We ran r2SCAN+D3(BJ) on W2ReS3Se3 (space group Cm) and found that its average interlayer distance d is 6.346 Å.